At the r2SCAN + spin-orbit coupling level, C10H12N4O5S (space group P1) shows a valence-band spin splitting of 0.00 meV and an energy separation of the spin-split conduction bands of 0.00 meV.
According to HSE06 + spin-orbit coupling, electrons in CaSb4Te7 (space group P-3m1) has a 600 K Seebeck coefficient when doped to 1e+19 carriers per cubic centimeter of -141 μV/K and a 600 K Seebeck coefficient when doped to 1e+20 carriers per cubic centimeter of -49 μV/K.